Simulation summary

Crystal, Space group, Functional, Result
In3Se2S2, C2/m, DFT (r2SCAN), unit cell volume (Z = 2) 352.0 Å³; volume per atom 25.15 Å³
orthorhombic calcium bismuth oxide (Ca₂Bi₂O₇), Imma, hybrid DFT (HSE06), unit cell volume 619.9 Å³; number of atoms in the cell 44
tetragonal LaOF, P4/nmm, r2SCAN+D3(BJ), unit cell volume 95.97 Å³; number of formula units Z 2
orthorhombic AgCu₃ intermetallic, Cmmm, DFT (LDA), unit cell volume 98.87 Å³; number of atoms in the cell 8